Simulation summary

TiSi2-type TiGe2 was studied in r²SCAN, where its unit cell volume equals 380.0 Å³, its number of atoms in the cell equals 24 and its volume per atom equals 15.83 Å³.
Rb2Hg2TeSe in No. 12 was studied in r²SCAN, where its conventional cell volume equals 1046 Å³ and its number of atoms in the cell equals 24.
L11 NiCu was studied in SevenNet-l3i5 (machine-learned potential), where its unit cell volume (hexagonal axes, 6 atoms) equals 67.20 Å³.
Within r²SCAN, Ce2Ru2Sn in No. 65 is found to have a cell volume V (Z = 2) of 220.1 Å³.
Within r²SCAN, Ca5LaCu16Al7 in I4mm is found to have a cell volume (Z = 2) of 955.8 Å³ and a volume per atom of 16.48 Å³.
Ni3In2Bi5 in No. 139 was studied in r2SCAN+rVV10, where its unit cell volume equals 911.6 Å³ and its number of atoms in the cell equals 40.
Within r²SCAN, Ga5AlN4Sb2 in No. 156 is found to have a unit-cell volume of 198.4 Å³, a number of formula units Z of 1 and a volume per atom of 16.53 Å³.
Within PET-OMAD-S (machine-learned potential), Al2BiPTe4 in No. 10 is found to have a unit cell volume (Z = 1) of 207.1 Å³.
Within PBE+U, SrCr3Fe4O12 in No. 204 is found to have a unit cell volume (40 atoms) of 429.6 Å³.
Within HSE06, C3Si in No. 51 is found to have a unit cell volume of 63.37 Å³ and a number of formula units Z of 2.
Cd3SSeTe in No. 44 was studied in PET-OMAD-S (machine-learned potential), where its volume of the conventional unit cell equals 346.0 Å³ and its number of formula units Z equals 2.
HfZrPtS6 in No. 156 was studied in r2SCAN+rVV10, where its conventional cell volume (Z = 1) equals 191.6 Å³.
Within PBEsol, Sn2GeSiO8 in No. 65 is found to have a volume of the unit cell of 248.7 Å³ and a number of formula units Z of 2.
Within PBEsol, FeSi-type PtAl is found to have a volume of the unit cell of 115.4 Å³, a number of atoms in the cell of 8 and a volume per atom of 14.42 Å³.
Within PBE0, HgIn2S4 in No. 227 is found to have a unit cell volume of 1301 Å³ and a number of formula units Z of 8.
Within r²SCAN, CaAg2HfO4 in No. 3 is found to have a unit cell volume of 367.9 Å³ and a number of atoms in the cell of 24.
Within vdW-DF-cx, Cs2InGaSe4 in No. 121 is found to have a unit cell volume of 496.5 Å³ and a number of formula units Z of 2.
alpha-MgSO4 was studied in r²SCAN, where its cell volume V equals 264.7 Å³ and its number of formula units Z equals 4.
Mg6LaHf in No. 123 was studied in r2SCAN-L, where its conventional cell volume equals 188.2 Å³ and its number of atoms in the cell equals 8.
Na4WSe4S in No. 33 was studied in r²SCAN, where its unit cell volume equals 1096 Å³, its number of formula units Z equals 4 and its volume per atom equals 27.40 Å³.
Within r2SCAN+rVV10, Ca3Tl3SeS2Cl3 in No. 8 is found to have a unit cell volume (Z = 2) of 673.3 Å³.
Within PBEsol, Au4InBi in No. 146 is found to have a cell volume (hexagonal axes) of 362.7 Å³, a number of atoms in the cell of 18 and a volume per atom of 20.15 Å³.
Mg3Au2Zn2 in No. 65 was studied in r²SCAN, where its unit cell volume equals 239.7 Å³ and its number of formula units Z equals 2.
TiPt2NiSi4 in No. 6 was studied in MACE-MPA-0 (machine-learned potential), where its volume of the unit cell (Z = 1) equals 116.7 Å³.